First-principles data

Task: estimate the r²SCAN+rVV10 result for potassium telluride (K$_2$Te) [Fm$\bar{3}$m].
Answer: mean Bader effective charge Q$_B$ of K 0.77 e and mean Bader effective charge Q$_B$ of Te -1.55 e

Task: estimate the r²SCAN+U+rVV10 result for TiICl$_2$ [P$\bar{1}$].
Answer: mean Bader effective charge Q$_B$ of Ti 1.82 e, mean Bader effective charge Q$_B$ of I -0.49 e and mean Bader effective charge Q$_B$ of Cl -0.66 e

Task: estimate the r²SCAN+U result for SrCrSn(PO$_4$)$_3$ [R$\bar{3}$].
Answer: mean Bader effective charge Q$_B$ of Sr 1.73 e, mean Bader effective charge Q$_B$ of Cr 2.02 e, mean Bader effective charge Q$_B$ of Sn 2.76 e, mean Bader effective charge Q$_B$ of P 3.90 e and mean Bader effective charge Q$_B$ of O -1.52 e

Q: What does r²SCAN give for Ca$_2$LaSbO$_6$ [P2$_1$/c]?
A: The mean Bader effective charge Q$_B$ of Ca is 1.60 e, the mean Bader effective charge Q$_B$ of La is 2.13 e, the mean Bader effective charge Q$_B$ of Sb is 3.04 e and the mean Bader effective charge Q$_B$ of O is -1.39 e.

Task: estimate the r²SCAN result for intermetallic Pd$_2$InBi [P4/mmm].
Answer: mean Bader effective charge Q$_B$ of Pd -0.48 e, mean Bader effective charge Q$_B$ of In 0.70 e and mean Bader effective charge Q$_B$ of Bi 0.27 e

Task: estimate the r²SCAN result for thorium nickel silicide (ThNi$_2$Si$_2$) [I4/mmm].
Answer: mean Bader effective charge Q$_B$ of Th 1.83 e, mean Bader effective charge Q$_B$ of Ni -0.57 e and mean Bader effective charge Q$_B$ of Si -0.34 e

Q: What does r²SCAN give for calcium copper oxide (Ca$_2$Cu$_2$O$_5$) [Pna2$_1$]?
A: The mean Bader effective charge Q$_B$ of Ca is 1.59 e, the mean Bader effective charge Q$_B$ of Cu is 1.26 e and the mean Bader effective charge Q$_B$ of O is -1.14 e.

Task: estimate the r²SCAN result for KAsF$_6$ [R$\bar{3}$m].
Answer: mean Bader effective charge Q$_B$ of K 0.93 e, mean Bader effective charge Q$_B$ of As 3.27 e and mean Bader effective charge Q$_B$ of F -0.70 e

Q: What does r²SCAN+rVV10 give for sodium protactinium plutonium telluride (Na$_3$PaPu$_3$Te$_8$) [R$\bar{3}$m]?
A: The mean Bader effective charge Q$_B$ of Na is 0.85 e, the mean Bader effective charge Q$_B$ of Pa is 1.92 e, the mean Bader effective charge Q$_B$ of Pu is 1.61 e and the mean Bader effective charge Q$_B$ of Te is -1.16 e.

Task: estimate the r²SCAN+rVV10 result for Sn$_4$SbTeSe$_2$ [P2/m].
Answer: mean Bader effective charge Q$_B$ of Sn 0.73 e, mean Bader effective charge Q$_B$ of Sb -0.56 e, mean Bader effective charge Q$_B$ of Te -0.67 e and mean Bader effective charge Q$_B$ of Se -0.85 e

Task: estimate the r²SCAN result for intermetallic Mn$_2$RhPd [Cmmm].
Answer: mean Bader effective charge Q$_B$ of Mn 0.77 e, mean Bader effective charge Q$_B$ of Rh -0.82 e and mean Bader effective charge Q$_B$ of Pd -0.73 e

Task: estimate the r²SCAN result for Ca$_5$Al$_2$Ge$_2$N$_8$ [Pbcn].
Answer: mean Bader effective charge Q$_B$ of Ca 1.49 e, mean Bader effective charge Q$_B$ of Al 2.46 e, mean Bader effective charge Q$_B$ of Ge 1.91 e and mean Bader effective charge Q$_B$ of N -2.03 e

Q: What does r²SCAN give for intermetallic SrNbIr [P4/nmm]?
A: The mean Bader effective charge Q$_B$ of Sr is 1.29 e, the mean Bader effective charge Q$_B$ of Nb is 1.08 e and the mean Bader effective charge Q$_B$ of Ir is -2.37 e.

Q: What does r²SCAN give for titanium copper oxide (Ti$_3$CuO) [Cmcm]?
A: The mean Bader effective charge Q$_B$ of Ti is 1.11 e, the mean Bader effective charge Q$_B$ of Cu is -1.82 e and the mean Bader effective charge Q$_B$ of O is -1.52 e.

Q: What does r²SCAN+rVV10 give for CH$_6$CaN$_2$O$_{10}$Re$_2$ [P$\bar{1}$]?
A: The mean Bader effective charge Q$_B$ of Ca is 1.69 e, the mean Bader effective charge Q$_B$ of Re is 2.94 e, the mean Bader effective charge Q$_B$ of C is 2.06 e, the mean Bader effective charge Q$_B$ of O is -1.02 e, the mean Bader effective charge Q$_B$ of N is -1.30 e and the mean Bader effective charge Q$_B$ of H is 0.53 e.

Task: estimate the r²SCAN result for intermetallic NiZn$_2$ [P4/mmm].
Answer: mean Bader effective charge Q$_B$ of Ni -0.41 e and mean Bader effective charge Q$_B$ of Zn 0.21 e

Task: estimate the r²SCAN result for ZrTi3Cu2 [P4mm].
Answer: mean Bader effective charge Q$_B$ of Zr 0.38 e and mean Bader effective charge Q$_B$ of Cu -1.23 e

Task: estimate the r²SCAN result for intermetallic CoInSn [F$\bar{4}$3m].
Answer: mean Bader effective charge Q$_B$ of Co -0.50 e, mean Bader effective charge Q$_B$ of In 0.37 e and mean Bader effective charge Q$_B$ of Sn 0.13 e

Task: estimate the r²SCAN result for Ti4Ta3Nb4 [C2/m].
Answer: mean Bader effective charge Q$_B$ of Ti 0.83 e, mean Bader effective charge Q$_B$ of Ta -0.58 e and mean Bader effective charge Q$_B$ of Nb -0.39 e

Q: What does r²SCAN give for Hf6InAl [P4/mmm]?
A: The mean Bader effective charge Q$_B$ of Hf is 0.37 e, the mean Bader effective charge Q$_B$ of In is -1.28 e and the mean Bader effective charge Q$_B$ of Al is -0.92 e.

Task: estimate the r²SCAN+rVV10 result for C$_6$H$_{18}$Cl$_4$P$_2$W [P2$_1$/c].
Answer: mean Bader effective charge Q$_B$ of W 1.86 e, mean Bader effective charge Q$_B$ of C -0.69 e, mean Bader effective charge Q$_B$ of P 1.77 e, mean Bader effective charge Q$_B$ of H 0.06 e and mean Bader effective charge Q$_B$ of Cl -0.59 e

Q: What does r²SCAN give for intermetallic Cu$_2$Au$_8$Zn [C2/m]?
A: The mean Bader effective charge Q$_B$ of Cu is 0.41 e, the mean Bader effective charge Q$_B$ of Au is -0.19 e and the mean Bader effective charge Q$_B$ of Zn is 0.72 e.

Q: What does r²SCAN give for Ba3Mg2 [P-3m1]?
A: The mean Bader effective charge Q$_B$ of Ba is 0.84 e and the mean Bader effective charge Q$_B$ of Mg is -1.26 e.

Task: estimate the r²SCAN result for Y2ScIn [P21/m].
Answer: mean Bader effective charge Q$_B$ of Y 1.12 e, mean Bader effective charge Q$_B$ of Sc 0.09 e and mean Bader effective charge Q$_B$ of In -2.33 e

Task: estimate the r²SCAN result for intermetallic CaYRh$_2$Zn [Imm2].
Answer: mean Bader effective charge Q$_B$ of Ca 1.31 e, mean Bader effective charge Q$_B$ of Y 1.63 e, mean Bader effective charge Q$_B$ of Rh -1.41 e and mean Bader effective charge Q$_B$ of Zn -0.12 e

Task: estimate the r²SCAN result for intermetallic Ta$_2$Pt$_2$GaAl [Pm].
Answer: mean Bader effective charge Q$_B$ of Ta 1.59 e, mean Bader effective charge Q$_B$ of Pt -2.68 e, mean Bader effective charge Q$_B$ of Ga 0.29 e and mean Bader effective charge Q$_B$ of Al 1.89 e

Q: What does r²SCAN give for zirconium manganese phosphide (Zr$_2$Mn$_4$P$_3$) [P$\bar{6}$2m]?
A: The mean Bader effective charge Q$_B$ of Zr is 1.60 e, the mean Bader effective charge Q$_B$ of Mn is 0.32 e and the mean Bader effective charge Q$_B$ of P is -1.49 e.

Task: estimate the r²SCAN result for intermetallic Pd$_5$Zn [Cmmm].
Answer: mean Bader effective charge Q$_B$ of Pd -0.12 e and mean Bader effective charge Q$_B$ of Zn 0.59 e

Q: What does r²SCAN give for Cu$_2$ZrTeSeS [C2/m]?
A: The mean Bader effective charge Q$_B$ of Cu is 0.32 e, the mean Bader effective charge Q$_B$ of Zr is 1.89 e, the mean Bader effective charge Q$_B$ of Te is -0.76 e, the mean Bader effective charge Q$_B$ of Se is -0.91 e and the mean Bader effective charge Q$_B$ of S is -0.88 e.

Q: What does r²SCAN give for LiCdF3 [P6322]?
A: The mean Bader effective charge Q$_B$ of Li is 0.91 e, the mean Bader effective charge Q$_B$ of Cd is 1.51 e and the mean Bader effective charge Q$_B$ of F is -0.81 e.

Task: estimate the r²SCAN+rVV10 result for sodium cadmium iridium chloride (Na$_2$CdIrCl$_8$) [P2/m].
Answer: mean Bader effective charge Q$_B$ of Na 0.88 e, mean Bader effective charge Q$_B$ of Cd 1.21 e, mean Bader effective charge Q$_B$ of Ir 1.28 e and mean Bader effective charge Q$_B$ of Cl -0.53 e

Task: estimate the r²SCAN result for intermetallic VCoPt [Cmcm].
Answer: mean Bader effective charge Q$_B$ of V 1.19 e, mean Bader effective charge Q$_B$ of Co -0.04 e and mean Bader effective charge Q$_B$ of Pt -1.15 e